Computed values

| crystal | symmetry | system | method | Seebeck coefficient at 600 K (doping 1e+18 per cm³) [μV/K] | Seebeck coefficient at 600 K (doping 1e+19 per cm³) [μV/K] | Seebeck coefficient at 600 K (doping 1e+20 per cm³) [μV/K] | Seebeck coefficient at 600 K (doping 1e+21 per cm³) [μV/K] |
|---|---|---|---|---|---|---|---|
| HfRhBi | F-43m | electrons | HSE06+SOC | -445 | -258 | -129 | -112 |